{"formula": "trigonal Mg6S5Se", "sg": "P3m1, no. 156", "xc": "MACE-MPA-0 (machine-learned potential)", "cell volume (12 atoms) [Å³]": 286.8, "volume per atom [Å³]": 23.90}
{"formula": "monoclinic AgKO2S2Zn3", "sg": "Cm, no. 8", "xc": "SevenNet-0 (machine-learned potential)", "cell volume V (Z = 2) [Å³]": 315.3}
{"formula": "orthorhombic O4OsPt", "sg": "Cmmm, no. 65", "xc": "RPBE", "cell volume (Z = 2) [Å³]": 136.4}
{"formula": "tetragonal CuGa2PSe2", "sg": "I-4m2, no. 119", "xc": "r2SCAN+D3(BJ)-ATM", "conventional cell volume [Å³]": 252.3, "number of formula units Z": 2, "volume per atom [Å³]": 21.03}
{"formula": "tetragonal Cl4KLa", "sg": "P4/mmm, no. 123", "xc": "PBEsol", "unit cell volume (6 atoms) [Å³]": 168.7, "volume per atom [Å³]": 28.12}
{"formula": "triclinic F12H12KN3Sn4", "sg": "P1, no. 1", "xc": "r2SCAN", "volume of the unit cell (64 atoms) [Å³]": 842.2, "volume per atom [Å³]": 13.16}
{"formula": "SmCoAl", "sg": "Pnma", "xc": "r2SCAN", "conventional cell volume [Å³]": 223.0, "number of atoms in the cell": 12, "volume per atom [Å³]": 18.58}
{"formula": "orthorhombic S8SnVW2", "sg": "Imm2, no. 44", "xc": "r2SCAN+D3(BJ)", "unit-cell volume (Z = 2) [Å³]": 455.0}
{"formula": "AgZnAsO4", "sg": "I-4", "xc": "HSE06", "volume of the conventional unit cell (14 atoms) [Å³]": 213.1, "volume per atom [Å³]": 15.22}
{"formula": "monoclinic LiPS3", "sg": "C2/m, no. 12", "xc": "SevenNet-l3i5+D3(BJ) (machine-learned potential)", "cell volume [Å³]": 390.4, "number of atoms in the cell": 20, "volume per atom [Å³]": 19.52}
{"formula": "tetragonal AuPt3Sn4Sr2", "sg": "P-4m2, no. 115", "xc": "SevenNet-l3i5 (machine-learned potential)", "unit cell volume [Å³]": 244.1, "number of formula units Z": 1, "volume per atom [Å³]": 24.41}
{"formula": "rhombohedral AlGa2In2P5", "sg": "R3m, no. 160", "xc": "PET-OMat-S+D3(BJ) (machine-learned potential)", "cell volume V (hexagonal axes) [Å³]": 668.0, "number of formula units Z": 3, "volume per atom [Å³]": 22.27}
{"formula": "tetragonal AlSb", "sg": "I41/amd, no. 141", "xc": "LDA", "unit cell volume (Z = 4) [Å³]": 175.6, "volume per atom [Å³]": 21.95}
{"formula": "hexagonal BaPdTe", "sg": "P63/mmc, no. 194", "xc": "PBE", "unit-cell volume (Z = 2) [Å³]": 178.7, "volume per atom [Å³]": 29.78}
{"formula": "tetragonal Co2N2Sr", "sg": "I4/mcm, no. 140", "xc": "r2SCAN+rVV10", "unit-cell volume [Å³]": 294.7, "number of formula units Z": 4}
{"formula": "hcp Cu", "sg": "P63/mmc", "xc": "EAM (force field)", "unit cell volume [Å³]": 23.56, "number of atoms in the cell": 2, "volume per atom [Å³]": 11.78}
{"formula": "tetragonal Ge2Ni2PdPt", "sg": "P4mm, no. 99", "xc": "SevenNet-0 (machine-learned potential)", "volume of the conventional unit cell [Å³]": 83.30, "number of formula units Z": 1}
{"formula": "trigonal Mo3N4Nb", "sg": "P-3m1, no. 164", "xc": "PBE", "cell volume V [Å³]": 164.4, "number of atoms in the cell": 16, "volume per atom [Å³]": 10.27}
{"formula": "rhombohedral Rh2Se3Si3", "sg": "R-3, no. 148", "xc": "r2SCAN+rVV10", "conventional cell volume (hexagonal axes) [Å³]": 1778, "number of formula units Z": 12}
{"formula": "orthorhombic N2O2Ti3", "sg": "Pmmm, no. 47", "xc": "r2SCAN", "cell volume [Å³]": 72.17, "number of formula units Z": 1, "volume per atom [Å³]": 10.31}
{"formula": "rhombohedral HfN2Y", "sg": "R-3m, no. 166", "xc": "PBEsol", "cell volume (hexagonal axes) [Å³]": 151.4, "number of atoms in the cell": 12}
{"formula": "orthorhombic AgCa2In", "sg": "Amm2, no. 38", "xc": "PBE", "unit cell volume (8 atoms) [Å³]": 233.8}
{"formula": "AuAgIn4", "sg": "P4/mmm", "xc": "PBEsol", "cell volume V (Z = 1) [Å³]": 140.4}
{"formula": "LiFeS2", "sg": "Pna21", "xc": "r2SCAN", "unit cell volume (Z = 4) [Å³]": 317.9, "volume per atom [Å³]": 19.87}
{"formula": "orthorhombic CaCsF6Tl", "sg": "Imma, no. 74", "xc": "r2SCAN", "cell volume [Å³]": 759.6, "number of atoms in the cell": 36, "volume per atom [Å³]": 21.10}
{"formula": "tetragonal GaHf4Pd", "sg": "P4/mcc, no. 124", "xc": "r2SCAN", "unit cell volume [Å³]": 235.1, "number of formula units Z": 2}
{"formula": "orthorhombic Rh2Si", "sg": "Pnma, no. 62", "xc": "r2SCAN+rVV10", "conventional cell volume (Z = 4) [Å³]": 156.2}
{"formula": "cubic AlCuPtTi", "sg": "F-43m, no. 216", "xc": "BLYP", "cell volume V [Å³]": 243.9, "number of formula units Z": 4, "volume per atom [Å³]": 15.24}
{"formula": "trigonal MgSe2Sn", "sg": "P3m1, no. 156", "xc": "BEEF-vdW", "unit cell volume (Z = 1) [Å³]": 117.5}
{"formula": "tetragonal LaO6V2Y", "sg": "P4/mmm, no. 123", "xc": "PET-OMat-S (machine-learned potential)", "cell volume V (Z = 1) [Å³]": 121.1}
{"formula": "tetragonal GeHf2Nb", "sg": "P4/mmm, no. 123", "xc": "rSCAN", "volume of the unit cell [Å³]": 75.14, "number of atoms in the cell": 4}
{"formula": "tetragonal Hf2O8TaY", "sg": "I-4, no. 82", "xc": "PBEsol", "cell volume [Å³]": 271.8, "number of formula units Z": 2, "volume per atom [Å³]": 11.33}